Simulation summary

At the r2SCAN+rVV10 level, NaCd2InS4 (No. 155) shows a bulk elastic modulus of 24 GPa. At the DFT-r2SCAN level, Mg3Al14O24 (No. 8) shows a bulk elastic modulus of 201 GPa. At the DFT-r2SCAN level, Ag3NbS4 (No. 31) shows a bulk elastic modulus of 53 GPa. At the DFT-r2SCAN level, RhIrO4 (No. 65) shows a bulk elastic modulus of 276 GPa. At the DFT-PBEsol level, Ba3Hf2TiP6 (No. 12) shows a bulk elastic modulus of 77 GPa. At the DFT-PBEsol level, Ti5Te (C2/m) shows a bulk elastic modulus of 119 GPa. At the r2SCAN+rVV10 level, Y6GaAs2 (P-62m) shows a bulk elastic modulus of 69 GPa. According to DFT-r2SCAN, La8FeNi2 (No. 12) has a bulk elastic modulus of 25 GPa.